Q: What does r2SCAN meta-GGA give for amorphous Mo62B28Si10 (remark: a learned potential made the glass)?
A: The 300 K resistivity by the Kubo-Greenwood (KG) method is 156 micro-ohm cm.